DFT results

[PET-MAD-S 1.6 (machine-learned potential)] IrSbS (P21/c): volume of the conventional unit cell = 232.8 Å³, number of atoms in the cell = 12
[PBE] AgTaO3 (P4/mbm): unit cell volume = 125.0 Å³, number of formula units Z = 2, volume per atom = 12.50 Å³
[r2SCAN] CaLaGa4 intermetallic (Imm2, No. 44): unit-cell volume = 265.4 Å³, number of atoms in the cell = 12
[PBE] SiSn (R3m, No. 160): unit cell volume (hexagonal axes) = 676.2 Å³, number of atoms in the cell = 24
[r2SCAN0] scandium oxide hydroxide (Pmn21, No. 31): unit-cell volume = 74.88 Å³, number of atoms in the cell = 8
[PBE] beryllium difluoride (I-4, No. 82): volume of the conventional unit cell = 597.9 Å³, number of atoms in the cell = 30
[r2SCAN+U] Cu3WO5 (Pma2): unit-cell volume = 491.8 Å³, number of formula units Z = 4
[r2SCAN] silver copper fluoride (Ag2CuF4) (Cmce, No. 64): unit cell volume (Z = 4) = 367.1 Å³